{"compound": "C2H5NaO6P2Zn", "space_group": "P21/c", "method": "r2SCAN+rVV10", "me* (DOS) [m0]": 0.71, "effective density of states in the conduction band at 300 K [cm^-3]": 1.5e+19, "CB1–CB2 separation [eV]": 0.18, "effective mass of a hole (m*h) [m0]": 3.7, "effective hole mass for density of states calculations [m0]": 3.8, "effective DOS Nv (T = 300 K) [cm^-3]": 1.9e+20}
{"compound": "Zr4W", "space_group": "I4/m", "method": "HSE06", "volume per atom [Å^3/atom]": 21.8}
{"compound": "Gd2S3-type Y2O3", "system": "Ca replacing Y (CaY), site 4c at 0.18 0.25 0.2", "method": "r2SCAN with HSE06 band edges", "zero-phonon energy for electron capture at a centre of charge 0 [eV]": 3.41, "Franck-Condon shift dFC for capture of an electron by a center of charge 0 [eV]": 1.35, "mean phonon energy ħω for electron capture at q = 0 [meV]": 61, "lower bound on the Huang–Rhys factor S for electron capture in charge state 0": 22.0, "classical barrier for nonradiative electron capture in the 0 charge state [eV]": 0.78, "emission peak energy for radiative electron capture in charge state 0 [eV]": 2.06}
{"compound": "Na2AgRhCl6", "space_group": "Fm-3m", "method": "HSE06", "effective mass of electrons [m0]": 0.43}
{"compound": "AlCr3VTe8", "space_group": "R3m", "method": "HSE06", "theoretical energy gap [eV]": 0.00}
{"compound": "Ca4InSnN2", "space_group": "Amm2", "method": "r2SCAN", "average Bader volume of Ca [Å³]": 14.3, "average Bader volume of In [Å³]": 35.8, "average Bader volume of Sn [Å³]": 39.8, "average Bader volume of N [Å³]": 20.5}
{"compound": "BaMo3O10", "space_group": "P21/c", "method": "r2SCAN", "main component Vzz of the EFG tensor at Ba [×10²¹ V/m²]": -10.2, "EFG asymmetry parameter η at the Ba site": 0.30, "Ba quadrupolar coupling constant CQ (absolute value) [MHz]": 58.2, "highest zero-field quadrupole resonance frequency of the Ba nuclei [MHz]": 29.5}
{"compound": "Tl2BaPbCl6", "space_group": "P21/c", "method": "r2SCAN+rVV10", "average Bader volume of Tl [Å³]": 31.9, "average Bader volume of Ba [Å³]": 27.1, "average Bader volume of Pb [Å³]": 23.8, "average Bader volume of Cl [Å³]": 34.5}
{"compound": "Ti3V3MoCo", "space_group": "R-3", "method": "PBEsol", "bulk elastic modulus [GPa]": 175}
{"compound": "CsInSb4", "space_group": "Pnma", "system": "temperature: 300", "method": "Boltzmann equation in PET-MAD, on a structure that the potential relaxed and DFT didn't", "off-diagonal fraction κOD/κL at 300 K (phonon Boltzmann transport, MLFF) [%]": 7.35, "fractional four-phonon scattering rate Γ4/Γ_tot of heat-carrying phonons at 300 K from the Boltzmann transport equation (BTE) using an ML interatomic potential [%]": 17.8, "κ-weighted median phonon MFP (MLIP, BTE, 300 K) [nm]": 15.2, "κL along a at 300 K (MLIP, BTE) [W m⁻¹ K⁻¹]": 0.55, "κph,b (300 K, MLIP + BTE) [W m⁻¹ K⁻¹]": 2.17, "κL,c(300 K) from MLIP + phonon BTE [W m⁻¹ K⁻¹]": 0.53}
{"compound": "skutterudite PrOs4P12", "method": "r2SCAN", "main component Vzz of the EFG tensor at Pr [×10²¹ V/m²]": 0.00, "main component Vzz of the EFG tensor at P [×10²¹ V/m²]": -5.66, "EFG asymmetry parameter η at the P site": 0.59}
{"compound": "C12H11ClN2O", "space_group": "P21", "method": "r2SCAN+rVV10 shifted to the HSE06 gap", "refractive index at 589 nm for light polarized along b": 1.73, "refractive index at 589 nm at 14° to the c axis": 1.78, "refractive index at 589 nm in a direction 21° from the a axis": 1.97}
{"compound": "Sr4Ca3MnO8", "space_group": "R-3m", "method": "r2SCAN+U", "vibrational Helmholtz energy A_vib at 50 K [meV/atom]": 46, "vibrational Helmholtz energy A_vib at 100 K [meV/atom]": 44, "vibrational Helmholtz energy A_vib at 200 K [meV/atom]": 31, "vibrational Helmholtz energy A_vib at 298 K [meV/atom]": 10, "vibrational Helmholtz energy A_vib at 600 K [meV/atom]": -97, "vibrational Helmholtz energy A_vib at 1000 K [meV/atom]": -297}
{"compound": "ZrTiPd2Cu2In2", "space_group": "P-4m2", "method": "r2SCAN", "real dielectric function ε1(633 nm)": 2.5, "ε″(633 nm)": 13}
{"compound": "C10H12N2O10Zn2", "space_group": "P21/c", "method": "r2SCAN+rVV10", "energy separation between the two highest valence bands [eV]": 0.00}
{"compound": "Y5Co2B6", "space_group": "R-3m", "method": "r2SCAN", "shortest B–B bond length [angstrom]": 1.79, "first-neighbor distance r(Co–B) [angstrom]": 2.10, "first-neighbor distance r(Y–B) [angstrom]": 2.65, "first-neighbor distance r(Y–Co) [angstrom]": 2.82}